Simulation summary

We ran r2SCAN on Mg7Cu in P-6m2 and found that its Cu 3d contribution to N(EF) in states per eV per Cu atom is 0.052. When NaHgF3 in R3c is calculated with PET-MAD-S 1.6 (machine-learned potential), the bulk modulus K is 42 GPa. When CaCr2O(PO4)2 in Pnma is calculated with HSE06, the max abs(m) in Cr atomic spheres is 2.51 μB. We ran rMS-RPBEl on HfTiP in P-62m (under uniaxial strain of +0.5% in the [11-20] direction) and found that its volume per atom is 16.0 Å³ per atom. When Zn3SeS2 in Cmc21 is calculated with HSE06, the calculated band gap Eg is 3.15 eV. We ran r²SCAN+rVV10 on 2L-Hf3Se2 (remark: this method failed a lab check: work of separation) and found that its W_sep is 0.499 J m-2. When Er2Ni2In in P4/mbm is calculated with r2SCAN, the In NQCC (absolute value) is 184 MHz and the highest-frequency In NQR line is 30.7 MHz. We ran r²SCAN+SOC on Sb2AsSe2 in C2/m (remark: The undoped crystal's own electrons and holes change the coefficient by 10 μV/K or more up to 10¹⁹ per cm³ at 300 K, up to 10¹⁹ at 600 K and up to 10²⁰ at 900 K, and the second set's often at heavier doping and lower temperature too. Those values, of which some even have their sign reversed, hang on the gap, and on giving electrons and holes the same relaxation time. r2SCAN usually makes a gap too narrow. HSE06 gives these bands a gap of 0.29 eV) and found that its S (undoped, third-best conducting axis, 300 K) is 119 μV K⁻¹, its S (undoped, third-best conducting axis, 600 K) is 164 μV K⁻¹ and its S (undoped, third-best conducting axis, 900 K) is 191 μV K⁻¹. We ran HSE06 on Ag2InAlO4 in P-3m1 and found that its formation enthalpy is -1.45 eV atom⁻¹. We ran r2SCAN on a neutral Al vacancy in WAl4 in Cm (site 4b at 0.47 0.25 0.92, Al-rich) and found that its defect formation energy without geometry optimisation is 2.32 eV and its ΔM_tot is 0.0 μB. When BiTiWO6 in C2 is calculated with r²SCAN+U, the effective mass of electrons in the [101] direction is 0.69 m_0, the electron effective mass at 28° from the a axis is 1.5 m_0 and the me* along b is 2.7 m_0. We ran r2SCAN on MgCu2 on 6H-SiC(000-1) and found that its interfacial energy is 1.55 J m-2.